TiO2(B) (C2/m), electrons by r2SCAN with spin–orbit coupling → thermoelectric power at 300 K and a carrier density of 1e+18 cm⁻³ -632 uV/K, thermoelectric power at 300 K and a carrier density of 1e+19 cm⁻³ -434 uV/K, thermoelectric power at 300 K and a carrier density of 1e+20 cm⁻³ -242 uV/K, thermoelectric power at 300 K and a carrier density of 1e+21 cm⁻³ -88 uV/K
Ti₄PS₅ (#12) by r2SCAN → mean imaginary part of the interband dielectric function from 800 to 2500 nm 16
LuBaHO₂ (#144) by r2SCAN → formation energy -2.7 eV/atom
C21H19P (P1) by r2SCAN+rVV10 → CBM effective mass 2.80 m_e
MnBeTlS₃ (#63) by r2SCAN → formation energy -0.9 eV/atom
Sn₂Mg₅Ba (#71) by r2SCAN → ⟨q_Bader⟩(Ba) 1.19 e, ⟨q_Bader⟩(Sn) -3.05 e
C₈H₄N₂ (#14) by r2SCAN+rVV10 shifted to the HSE06 gap → refractive index n along [100] at λ = 589 nm 1.67, refractive index n for 589 nm light polarised normal to (001) 1.90, n (E ∥ b, λ = 589 nm) 2.21
Re on Si(001) by r2SCAN with HSE06 band edges → φBn 0.46 eV, φBp 0.66 eV [experimental value: Re on Si: Schottky barrier for electrons 0.75 eV (lightly doped n-type, diode saturation current)]
InCuSb (F-43m) by PET-OMat-S (machine-learned potential) → lowest zone-centre optic mode frequency (negative when imaginary) 91.10 cm^-1
RaO (Fm-3m), (110) surface, 10.0 Å film by PBEsol → surface energy σ 0.8 J/m2
(0 1 0) AlBiBa₂S₅ surface (#36), outermost layer S, subsurface S by r2SCAN+rVV10 → outward displacement of the outermost S atoms relative to the slab centre -0.11 Å
PdFeZr₂Sb₂ (#122) by r2SCAN → rms atomic displacement of zirconium per Cartesian direction at 0 K 0.035 Å, rms atomic displacement of iron per Cartesian direction at 0 K 0.039 Å, rms atomic displacement of palladium per Cartesian direction at 0 K 0.034 Å, rms atomic displacement of antimony per Cartesian direction at 0 K 0.033 Å
Sn₅Rh₃Y₂ (#36), neutral Y vacancy, lattice site 4a (0 0.33 0.02), μ_Y at the Y-rich limit by r2SCAN → E_f 3.0 eV
Zn₆PtRhBa₂ (#225) by r2SCAN → highest Zn NQR frequency 12.4 MHz
(0 1 0) CuAuBa₂ surface (#38), film thickness 6.8 Å by PBEsol → mean nearest-neighbour distance 2.957 Å, film thickness (nucleus to nucleus) 4.336 Å, minimum interatomic distance 2.637 Å
Cu₂Pt₃Ba (#191) by LDA → calculated bandgap energy 0.0 eV
Li7NbO6 (R3) by r2SCAN → orientationally averaged static dielectric constant ε(0) 13.1, average polar phonon energy 84 meV, mean phonon frequency 52 meV
ZnAgIn₂ (#6) by PBEsol → average distance from the In site to its 13 nearest neighbors 3.216 Å
Ba2PuO5 (C2/c) by r2SCAN+U → Ba 5p orbital occupancy per atom 5.9, band center ε_5p − E_VBM of occupied Ba states -11.16 eV, Pu 6d orbital occupancy per atom 1.6, band center ε_6d − E_VBM of occupied Pu states -3.41 eV, Pu 5f orbital occupancy per atom 4.7, band center ε_5f − E_VBM of occupied Pu states -1.98 eV
Ba₂H₃Br (#164) by r2SCAN → shear elastic modulus 18 GPa, Young's modulus 46 GPa
Zn₅CdS₄Te₂ (#8) by HSE06 → calculated smallest valence-to-conduction band gap at the same k-point 1.795 eV
CuSmSi (#194) by r2SCAN → bare Drude plasma energy 2.86 eV, lowest bare plasma energy over all polarisations 1.67 eV, position of the lowest plasmon resonance 14.64 eV, negative of the ratio of the real to the imaginary part of the permittivity at 633 nm 0.41, absorptance averaged over the solar spectrum in the opaque limit 48 %, VLT (10 nm film) 49 %
SnCr₃Cu₂S₈ (#166), at a temperature of 600 K by r2SCAN (remark: metallic, and in good metals electrons carry most of the heat; the lattice part leaves out scattering by electrons, so may be too high) → κph 5.7 W/m-K, isotopically pure κph 5.8 W/m-K, polycrystalline lattice thermal conductivity (100 nm grain size) 2.9 W/m-K, phononic thermal diffusivity 2.6 mm²/s, CV/V 2.24 MJ/(m³ K), heat-capacity-weighted anharmonic phonon linewidth as a percentage of frequency 2.5
vanadium dioxide(M1), (1 1 1̄) face, outermost layer O, subsurface V₂O₂ by r2SCAN → magnetic moment within the atomic spheres of the uppermost V atoms 0.73 μ_B
CuRuTi₂ (#123) by r2SCAN → ρλ along the worst axis 9.89 ×10⁻¹⁶ Ω m²
Mg₄FrSb₃ (#123) by r2SCAN+rVV10 shifted to the HSE06 gap → calculated absorption onset energy minus bandgap 0.95 eV, direct absorption edge (α = 10 μm⁻¹) 2.92 eV, α at 589 nm (direct transitions only) 0.44 per μm, ideal PCE at 0.5 μm absorber thickness (direct transitions only) 14.1 %
Nb₅Si₃ on Si(001), with Pt segregation by r2SCAN → interface energy 1.08 J/m2
Sm₂Pm₃PrN₆ (#12) by r2SCAN (remark: 4f levels left out) → energy above the hull (EAH) 5 meV per atom, calculated density 7.99 g/cc
K2SeS2 (Cmc21) by r2SCAN+rVV10 → calculated minimum vertical gap between the valence and conduction bands 1.34 eV
Ba3Te4O11 (P-1), electrons by r2SCAN with spin–orbit coupling → largest ratio of power factor to scattering time at 300 K 4.8 ×10¹⁰ W/(m K² s), largest ratio of power factor to scattering time at 600 K 4.7 ×10¹⁰ W/(m K² s), largest ratio of power factor to scattering time at 900 K 4.5 ×10¹⁰ W/(m K² s)
Ba4YFe3O12 (P-1) by r2SCAN+U → shear elastic modulus 32.0 GPa, Young's modulus 87.5 GPa, Poisson's coefficient ν 0.37, calculated density 5.85 g/cc, modulus of hydrostatic compression 108 GPa, universal elastic anisotropy index 8.5
Mn3As2 (C2/m) by r2SCAN → magnetization M 0.0 Bohr magnetons per atom